Computed values

Within LDA, GaAlAsP (Cm) (remark: doubtful: the result may owe much to the strain of another method's geometry) is found to have a calculated direct band gap of 1.417 eV.